Calculated properties

1. K2TlAlO4 (I-4): r²SCAN + spin-orbit coupling valence spin splitting 22 meV, conduction spin splitting 0.00 meV
2. orthorhombic SnKCsO3 (Cmcm): r²SCAN + spin-orbit coupling valence spin splitting 0.00 meV, valence spin splitting coefficient α 0.00 eV Å, conduction spin splitting 0.00 meV, conduction spin splitting coefficient α 0.00 eV Å
3. hexagonal Y4BaSi3O13 (P6_3): r²SCAN + spin-orbit coupling valence spin splitting 0.00 meV, conduction spin splitting 0.00 meV
4. YCuMo2O8 (P1): r²SCAN + spin-orbit coupling valence spin splitting 0.00 meV, conduction spin splitting 5 meV
5. monoclinic ZrMgSe3 (P2_1/m): r²SCAN + spin-orbit coupling valence spin splitting 0.00 meV, valence spin splitting coefficient α 0.00 eV Å, conduction spin splitting 0.00 meV, conduction spin splitting coefficient α 0.00 eV Å
6. chalcopyrite-type CuPN2: r²SCAN + spin-orbit coupling valence spin splitting 4 meV, conduction spin splitting 0.00 meV, conduction spin splitting coefficient α 0.08 eV Å
7. orthorhombic AgFr4Br3 (Cmmm): r²SCAN + spin-orbit coupling valence spin splitting 0.00 meV, valence spin splitting coefficient α 0.00 eV Å, conduction spin splitting 0.00 meV, conduction spin splitting coefficient α 0.00 eV Å
8. rhombohedral ScBiO3 (R-3): r²SCAN + spin-orbit coupling valence spin splitting 0.00 meV, valence spin splitting coefficient α 0.00 eV Å, conduction spin splitting 0.00 meV, conduction spin splitting coefficient α 0.00 eV Å